## LuOCl (space group C2/m)
r2SCAN+rVV10 results
total magnetic moment per formula unit: 0.00 μB

## TiBeGe (space group Pnma)
r2SCAN results
magnetic moment per formula unit: 0.00 μB

## Sc6CuP2 (space group P-62m)
N12 results
total magnetic moment per formula unit: 0.00 μB

## GeCr2SiTe6 (space group R3)
r2SCAN+rVV10 results
remark: another spin order may be lower
total magnetic moment per formula unit: 6.0 μB

## In2TeS2 (space group I41md)
r2SCAN results
net moment per formula unit: 0.00 μB

## BaSrRu2O6 (space group Imm2)
r2SCAN results
remark: another spin order may be lower
net moment per formula unit: 4.02 μB

## NaCoZr2Cl11 (space group C2/m)
PBEsol results
remark: another spin order may be lower
magnetic moment per formula unit: 3.0 μB

## ZrOTe (space group P4/nmm)
r2SCAN+rVV10 results
magnetic moment per formula unit: 0.00 μB

## ScTiZn4Al2 (space group P4/mmm)
r2SCAN+rVV10 results
remark: another spin order may be lower
magnetic moment: 0.99 μB per formula unit

## Y6PoO12 (space group R-3)
r2SCAN results
total spin moment: 0.00 μB per formula unit

## TiNb4Si3 (space group I4/mcm)
PBE results
net magnetic moment: 0.00 μB/formula unit

## Hf6NiAl2 (space group P-62m)
r2SCAN results
magnetic moment per formula unit: 0.00 μB

## Li4P2O7 (space group P-1)
r2SCAN results
total magnetic moment per formula unit: 0.00 μB

## diiron trioxide (Fe2O3) (space group Pmma)
r2SCAN+U results
magnetic moment: 0.00 μB/formula unit

## CuFe5Pt2 (space group Cmmm)
PBE results
remark: another spin order may be lower
magnetic moment per formula unit: 14.64 μB

## W4ReS9Te (space group Cm)
r2SCAN+D3(BJ) results
remark: another spin order may be lower
total spin moment per formula unit: 0.92 μB

## YAl15As16S48 (space group Cm)
optB86b-vdW results
magnetic moment: 0.00 μB/formula unit

## Sr3O2(SO4) (space group Cmc2_1)
HSE06 results
total spin moment: 0.00 μB/formula unit

## Ti3NbC2 (space group R-3m)
LDA results
total magnetization: 0.00 μB per formula unit

## ramsdellite MnO2 (space group Pnma)
PBE results
remark: not the ground state
total magnetic moment per formula unit: 3.00 μB

## Ag2CaTiO4 (space group Pnnm)
PBE results
net moment m per formula unit: 0.00 μ_B

## LiMnBi (space group P4/nmm)
r2SCAN results
net moment: 0.00 μB/formula unit

## PuGa3 (space group Pm-3m)
HSE03 results
total magnetization: 0.00 μB per formula unit

## ZnCuSn6O8 (space group I4mm)
r2SCAN+rVV10 results
remark: another spin order may be lower
magnetic moment: 0.95 μB/formula unit